First-principles data

Formula & Symmetry & Method & Result & measured \\
\hline
monoclinic Ru2Mg3Y4 & P2/m & DFT-r2SCAN & ⟨q_Bader⟩(Y) 1.28 e; ⟨q_Bader⟩(Mg) 0.13 e; ⟨q_Bader⟩(Ru) -2.75 e & - \\
tetragonal ZnO (zinc(II) oxide) & I4/m & DFT-HSE06 & formation energy per atom -1.45 eV per atom & ZnO (P63mc): formation enthalpy -348.28 kJ/mol (298.15 K) \\